cubic RhAgCs2Cl6 [No. 225] was studied in DFT-PBE, where its volume of the conventional unit cell (40 atoms) equals 1096 Å³.